Compound, Symmetry, Case, Functional, Remark, Result
andalusite (Al2SiO5), -, "H_O (site 4 of 4), 1 out of 20", TASK, -, total spin magnetic moment of the cell 0.997 Bohr magnetons; maximum local spin moment 0.123 Bohr magnetons
Ni3In, P63/mmc, "V substituting for In, 25% V", DFT (LDA), -, total spin magnetic moment of the cell 0.000 Bohr magnetons; maximum local spin moment 0.000 Bohr magnetons
ZrTiI4, -, "neutral Zr vacancy in a sheet, 36-atom cell", DFT (PBEsol), -, total spin magnetic moment of the cell 2 Bohr magnetons; maximum local spin moment 0.702 Bohr magnetons
InGa6P5As2, R3m, "neutral Ga vacancy (site 3 of 6), 42-atom cell", MS1, "doubtful: the moment doesn't fit the electron count, so bands are partly filled on this k-mesh", total spin magnetic moment of the cell 0.625 Bohr magnetons; maximum local spin moment 0.065 Bohr magnetons
rock-salt YN, Fm-3m, "Re substituting for Y, 1 in 16", r²SCAN+D3(BJ), -, total spin magnetic moment of the cell 2 Bohr magnetons; maximum local spin moment 1.365 Bohr magnetons
F6 Re1 Zn1, R-3, "Al_Zn, 1 out of 4", DFT (PBEsol), -, total spin magnetic moment of the cell 11 Bohr magnetons; maximum local spin moment 1.702 Bohr magnetons
tetragonal barium tungstate, -, "Bi_Ba, 1 out of 4", r²SCAN+SOC, doubtful, total spin magnetic moment of the cell 0.732 Bohr magnetons; maximum local spin moment 0.328 Bohr magnetons; largest single-atom μ_orb (magnitude) 0.251 Bohr magnetons
copper molybdate-III, P-1, "Re_Cu, 1 out of 4", r²SCAN+rVV10, "not the ground state; doubtful: the run may have ended in a false, metastable or unconverged electronic or spin state", total spin magnetic moment of the cell 3.997 Bohr magnetons; maximum local spin moment 1.447 Bohr magnetons
rubidium monoxide (Rb2O), R-3m, "H_i^0, 24-atom host supercell", DFT (LDA), doubtful, total spin magnetic moment of the cell 0.000 Bohr magnetons; maximum local spin moment 0.000 Bohr magnetons
gamma-nickel orthosilicate, -, "Cr_Ni, 1 out of 16", r²SCAN+rVV10, -, total spin magnetic moment of the cell 32 Bohr magnetons; maximum local spin moment 2.546 Bohr magnetons
Pb6 S5 Se1, P-3m1, "N_S (site 2 of 3), 1 out of 15", DFT (PBEsol), doubtful, total spin magnetic moment of the cell 0.392 Bohr magnetons; maximum local spin moment 0.040 Bohr magnetons
Ba1 Cr1 F6 In1, P3m1, "In_Ba^0, 54-atom host supercell", r²SCAN+rVV10, -, total spin magnetic moment of the cell 17 Bohr magnetons; maximum local spin moment 2.531 Bohr magnetons
Al2 Fe3 Si3, P-1, "Na_Fe (8-fold site), 1 out of 18", DFT (PBEsol), -, total spin magnetic moment of the cell 0.999 Bohr magnetons; maximum local spin moment 0.427 Bohr magnetons
InGaSe2, Pmm2, "Pb substituting for Ga (site 2 of 2), 1 in 8", rVV10, doubtful, total spin magnetic moment of the cell 0.222 Bohr magnetons; maximum local spin moment 0.034 Bohr magnetons
Sc2Mn2O7, Fd-3m, "Bi substituting for Mn, 1 in 8", r²SCAN+rVV10, -, total spin magnetic moment of the cell 22 Bohr magnetons; maximum local spin moment 2.705 Bohr magnetons
O5 Ta1 V1, Pnma, "Ru_V, 1 out of 4", DFT (PBEsol), -, total spin magnetic moment of the cell 1 Bohr magnetons; maximum local spin moment 0.421 Bohr magnetons